Simulation summary

Task: estimate the r2SCAN+D3(BJ) result for HfS3 (P21/m) (+3% [100] uniaxial strain).
Answer: mean electron effective mass 0.64 m_e

Task: estimate the mTASK result for CaSbO3 (C2/m) (fixed SrSbO3 cell).
Answer: mean electron effective mass 0.39 m_e

Q: What does DFT-r2SCAN give for SrNb10SiO19 (P63)?
A: The mean electron effective mass is 9.40 m_e.

Task: estimate the DFT-HSE06 result for PbTi2SnO6 (R3m).
Answer: mean electron effective mass 1.36 m_e

Q: What does DFT-r2SCAN give for Hf2CN4 (P-3m1) (+2% biaxial strain in the (0001) plane)?
A: The mean electron effective mass is 0.91 m_e.

Task: estimate the DFT-r2SCAN result for KTl2TaO4 (Cm).
Answer: mean electron effective mass 0.73 m_e

Task: estimate the r2SCAN+rVV10 result for Rb2HoYSe4 (P2/m).
Answer: mean electron effective mass 0.54 m_e

Q: What does DFT-PBEsol give for NaIn2GaI4 (P2/m)?
A: The mean electron effective mass is 0.24 m_e.

Task: estimate the mTASK result for β-FeSi2 (remark: doubtful).
Answer: mean electron effective mass 5.23 m_e

Q: What does DFT-r2SCAN give for Pb3HgSSe3 (Pm)?
A: The mean electron effective mass is 0.35 m_e.

Task: estimate the DFT-PBEsol result for Sr3In2O6 (I4/mmm) (-0.75% biaxial strain parallel to (001)).
Answer: mean electron effective mass 0.29 m_e

Task: estimate the r2SCAN+rVV10 result for Na3Ca2UTe6 (C2/m).
Answer: mean electron effective mass 4.30 m_e

Experimentally, unstrained BaTiO3 (phase not stated) has an electron mass of 10 m_e (smallest effective mass, slightly oxygen-deficient).
Task: estimate the DFT-HSE06 result for BaTiO3 (Amm2) (+1.5% [010]/[100] shear strain).
Answer: mean electron effective mass 0.80 m_e

Q: What does r2SCAN+rVV10 give for YI3 (R-3)?
A: The mean electron effective mass is 1.60 m_e.

Q: What does DFT-r2SCAN give for RbSr2RuO5 (Immm)?
A: The mean electron effective mass is 3.60 m_e.

Task: estimate the r2SCAN+rVV10 result for C19H11BrN2O3 (P-1).
Answer: mean electron effective mass 11.00 m_e

Task: estimate the r2SCAN+U result for AgNiF3 (R-3).
Answer: mean electron effective mass 0.53 m_e

Q: What does DFT (LDA) give for HfZr4S3Se7 (P3m1) (remark: doubtful: the gap is so narrow that the bands may be inverted)?
A: The mean electron effective mass is 0.50 m_e.

Q: What does r2SCAN+rVV10 give for Ce4B4I5 (C2/m)?
A: The mean electron effective mass is 0.27 m_e.

Task: estimate the DFT-r2SCAN result for Ba2PbSiSe6 (C2).
Answer: mean electron effective mass 0.28 m_e

Task: estimate the HSE06+D3 result for HfZr2S5Te (P1) (+2% biaxial strain in (001), no Poisson relaxation) (remark: doubtful).
Answer: mean electron effective mass 0.71 m_e

Q: What does r2SCAN+U give for BaCo3(CO3)4 (R3)?
A: The mean electron effective mass is 46.00 m_e.

Task: estimate the DFT-HSE06 result for ZnSnAsP (I212121) (uniaxial strain ∥ [100]: +3.6%, transverse dimensions constant).
Answer: mean electron effective mass 0.06 m_e

Q: What does r2SCAN+rVV10 give for C10H14BrN3O2 (Cc)?
A: The mean electron effective mass is 6.20 m_e.

Task: estimate the DFT-PBEsol result for Ca2PtH4 (I4/mmm) (remark: doubtful: the gap is so narrow that the bands may be inverted).
Answer: mean electron effective mass 0.14 m_e

Q: What does r2SCAN+U give for RbMgUCl6 (P-31c)?
A: The mean electron effective mass is 11.00 m_e.

Q: What does DFT-r2SCAN give for GdGeSbO6 (P312)?
A: The mean electron effective mass is 0.41 m_e.

Q: What does PBEsol+U give for ScCr2AlO6 (R3)?
A: The mean electron effective mass is 2.04 m_e.

Q: What does DFT-PBEsol give for K2Li4UO6 (P-3m1) (remark: doubtful)?
A: The mean electron effective mass is 4.75 m_e.

Q: What does DFT-r2SCAN give for KSbClF3 (Pbca)?
A: The mean electron effective mass is 4.00 m_e.

Task: estimate the r2SCAN+rVV10 result for C18H12Cl2N2O4 (P-1).
Answer: mean electron effective mass 7.50 m_e

Task: estimate the r2SCAN+rVV10 result for C9H8N2S5 (P-1).
Answer: mean electron effective mass 6.90 m_e